Calculated properties

[WC] YMg2SiGe in Cmmm, superlattice period 1 + 1: DOS near E_F (about ±0.4 eV) = 0.428 states/eV per atom
[r2SCAN+rVV10 shifted to the HSE06 gap] C14H19N3O3 in P-1: lowest photon energy with direct absorption coefficient α_dir ≥ 1 μm⁻¹ = 4.37 eV, computed onset energy in excess of the band gap E_g = 0.11 eV, lowest photon energy with direct absorption coefficient α_dir ≥ 10 μm⁻¹ = 4.69 eV, direct optical absorption coefficient α at λ = 589 nm = 0.00 per μm, ideal solar cell efficiency for a 0.5 μm thick absorber with direct absorption only = 0.0 %
[r²SCAN] Cu3Si in Pmmn, (001) surface, ending in Cu over Si: mean tensile surface stress (τ_11 + τ_22)/2 = 1.5 N/m
[r²SCAN] PdRh5Se8 in F-43m: E_f = -0.46 eV/atom
[r²SCAN] ZnAuMg in P63/mmc: unscreened Drude plasma energy = 8.02 eV, minimum unscreened plasma energy over polarizations = 7.56 eV, lowest plasmon energy = 8.23 eV, negative of the ratio of the real to the imaginary part of the permittivity at 633 nm = 1.9, solar-weighted absorptance of an optically thick sample = 19 %, visible light transmittance of a 10 nm film = 35 %
[vdW-DF3-opt1] Pd2CuSn4 in R-3m (remark: doubtful: it includes the strain energy of another functional's geometry): E_f = -0.31 eV/atom
[r2SCAN+rVV10] CsLaHgCl6 in P-31c: main component V_zz of the EFG tensor at Cs = -2.04 ×10²¹ V/m², Cs-site field-gradient asymmetry parameter = 0.00, absolute value of eQV_zz/h at the cesium nucleus = 0.169 MHz, highest nuclear quadrupole resonance frequency of cesium = 0.036 MHz, La-site field-gradient asymmetry parameter = 0.00
[PBE0] α-BeO, (Vac_Be + Vac_Be) complex (remark: v_Be–v_Be(+1) can rearrange into a lower defect; the host may rearrange around v_Be–v_Be(+1); v_Be–v_Be can rearrange into a lower defect): trap level E_t − E_v (1+/0) = 1.55 eV
[AK13] stannite ZnCu2SiS4: relative permittivity ε_r (electronic contribution, averaged over directions) = 6.114, zero-frequency electronic refractive index (directional average) = 2.473, signed birefringence (n_ε − n_ω) = 0.089
[r²SCAN] KGdP4O12 in C2/c: linear pressure coefficient of E_g = 78.3 meV/GPa, computed band-gap deformation potential dE_g/d ln V = -2.68 eV, computed dE_g^dir/d ln V = -2.74 eV, volume dependence of the magnetic moment, ∂ln m/∂ln V = 0.00, modulus of hydrostatic compression = 34.3 GPa
[r2SCAN+rVV10 with HSE06 band edges] orthorhombic Ta3N5(110) deposited on α-Cr2O3(01-12): ΔE_v (Ta3N5 relative to Cr2O3) = 1.05 eV, ΔE_c (Ta3N5 relative to Cr2O3) = -1.26 eV
[Boltzmann equation in PET-MAD, on a structure that the potential relaxed and DFT didn't] CdSe in F-43m, temperature: 300: fractional contribution of the wave-like channel to κ_ph at T = 300 K from the BTE using a machine-learning potential (MLP) = 2.12 %, relative contribution of four-phonon processes to the scattering of heat-carrying modes at 300 K, from the Boltzmann transport equation with a machine-learned potential = 44.8 %, phonon MFP at 50% of cumulative κ_L at 300 K from the Boltzmann transport equation with an MLIP = 282.8 nm, lattice thermal conductivity along the a axis at 300 K from the Boltzmann transport equation with a machine learning interatomic potential = 9.61 W/m-K, lattice thermal conductivity along the b axis at 300 K from the Boltzmann transport equation with a machine-learning potential = 9.61 W/m-K, κ_ph ∥ c (300 K, BTE, ML potential) = 9.61 W/m-K [observed: CdSe (hexagonal, P63mc): thermal conductivity = 6.9 W/(m K) (single crystal, along c, undoped); CdSe (hexagonal, point group 6mm, P63mc): thermal conductivity = 6.2 W/(m K) (single crystal, in the basal plane, 293 K)]